HSE06 predicts that Y_Sr in NaCl-type SrSe (remark: further charges may be stable) has a donor level (1+/0) above Ev of 3.02 eV and a donor ionization energy (1+/0) of 0.05 eV.
HSE06 predicts that Ba_Sc in double perovskite Ba₂ScTaO₆ has a transition level (1+/1-) above Ev of 1.32 eV and a transition level (1+/1-) below Ec of 3.33 eV.
r2SCAN with HSE06 band edges gives v_O in K2NiF4-type Sr₂SnO₄ [No. 139] (on the 4e position, fractional coordinates 0, 0, 0.16) (remark: further charges may be stable) a transition level (2+/0) above Ev of 2.83 eV and a transition level (2+/0) below Ec of 1.68 eV.
HSE06 predicts that v_Mg in tetragonal Sr₂MgMoO₆ (remark: further charges may be stable) has a transition level (4+/2+) above Ev of 1.27 eV, a transition level (4+/2+) below Ec of 2.27 eV and a transition level (2+/2-) below Ec of 2.12 eV.
r2SCAN+rVV10 with HSE06 band edges gives F_S in Na1 Rb1 S1 [No. 129] a donor level (1+/0) above Ev of 2.72 eV and a donor ionization energy (1+/0) of 0.74 eV.
r2SCAN with HSE06 band edges predicts that Li_Cd in Ag2 Cd1 Ge1 S4 [No. 31] has an acceptor ionization energy (0/1-) of 0.11 eV and an acceptor level (0/1-) below Ec of 1.65 eV.
r2SCAN with HSE06 band edges gives Si_Al in Al7 F1 O16 Sr6 [No. 122] (on the 16e position, fractional coordinates 0.02, 0.73, 0.39) a donor level (1+/0) above Ev of 5.17 eV and a donor ionization energy (1+/0) of 0.09 eV.
DD-RSH-CAM predicts that P_O in cubic Sc₂O₃ [No. 206] (remark: further charges may be stable) has a transition level (3+/1+) above Ev of 3.44 eV, a transition level (3+/1+) below Ec of 3.85 eV, a transition level (1+/1-) above Ev of 4.52 eV and a transition level (1+/1-) below Ec of 2.77 eV.
HSE06 gives B on Si's site next to interstitial H in HfSiO4 [I41/amd] a donor level (1+/0) above Ev of 0.60 eV, a donor ionization energy (1+/0) of 6.64 eV, a transition level (0/2-) above Ev of 5.76 eV and a transition level (0/2-) below Ec of 1.48 eV.
HSE06 gives the (C_O + Si_In) complex in bixbyite In₂O₃ [No. 206] (remark: C_O–Si_In(+4) has rearranged away from the named sites; C_O–Si_In(+3) has rearranged away from the named sites) a transition level (4+/3+) above Ev of 1.99 eV and a transition level (4+/3+) below Ec of 0.61 eV.
r2SCAN+rVV10 with HSE06 band edges predicts that I_Te in K2 Te1 [No. 225] has a donor level (1+/0) above Ev of 2.85 eV and a donor ionization energy (1+/0) of 0.14 eV.
r2SCAN+rVV10 with HSE06 band edges gives Sᵢ in Ag1 K2 S4 Sb1 [No. 34] (remark: further charges may be stable) a donor level (1+/0) above Ev of 0.34 eV and a donor ionization energy (1+/0) of 1.86 eV.
r2SCAN with HSE06 band edges predicts that Al_Mg in Mg3 Mo1 N4 [No. 31] (Wyckoff site 4b, x = 0.25, y = 0.33, z = 0.5) (remark: further charges may be stable) has a donor level (1+/0) above Ev of 3.31 eV and a donor ionization energy (1+/0) of 0.94 eV.
r2SCAN with HSE06 band edges gives v_K in Cs1 Ho1 K2 O8 P2 [No. 164] (remark: further charges may be stable; 4f levels left out) an acceptor ionization energy (0/1-) of 1.61 eV and an acceptor level (0/1-) below Ec of 5.19 eV.
HSE06 gives Zn_W in 2H-WSe₂ [No. 194] (remark: further charges may be stable) an acceptor ionization energy (0/1-) of 0.38 eV, an acceptor level (0/1-) below Ec of 1.15 eV, a double acceptor level (1-/2-) above Ev of 1.20 eV and a double acceptor level (1-/2-) below Ec of 0.32 eV.
DD-RSH-CAM gives Cl on O's site in Sr3GeO5 [P4/ncc] (site 4c at 0.25 0.25 0.21) a transition level (1+/1-) above Ev of 5.57 eV and a transition level (1+/1-) below Ec of 0.74 eV.